Computed values

hexagonal ZrSb (No. 194) by r²SCAN+rVV10 → volume-specific absorption cross-section σ_abs/V of a small sphere in H₂O (400–700 nm) 15 μm²/μm³, volume-specific absorption cross-section σ_abs/V of a small sphere in H₂O (700–1350 nm) 5.9 μm²/μm³
orthorhombic BaLaGaO4 (No. 19) by r²SCAN → calculated band gap Eg 4.73 eV
Ta5W3 (P4/mmm) by TASK → density of states N(E) averaged over approximately EF ± 0.2 eV 0.849 states/eV per atom
CaNiAgGe (P4/nmm) by r²SCAN → formation energy from the elements -0.36 eV atom⁻¹
orthorhombic CsK4I5 (No. 71) by r²SCAN+rVV10 → distance to the convex hull 21 meV/atom, cohesive energy 2.87 eV atom⁻¹, mass density 3.35 g/cm^3, DFT+SOC formation energy -1.680 eV atom⁻¹
BSe2 (P21/c) by r²SCAN+rVV10 → modulus of rigidity 10.0 GPa, elastic modulus (E) 24.9 GPa, Poisson's ratio 0.25, mass density 3.90 g/cm^3, bulk modulus of elasticity 13.5 GPa, universal anisotropy index (5G_V/GR + KV/KR − 6) 3.4
tetragonal Mg6LaZr (No. 123) by PET-OMat-S (machine-learned potential) → softest optical mode frequency at q = 0 (negative if unstable) 42.17 cm-1
tetragonal Al5P2As3 (No. 119), -1% biaxial strain parallel to (110) by r²SCAN+D3(BJ)-ATM → calculated smallest direct gap 1.822 eV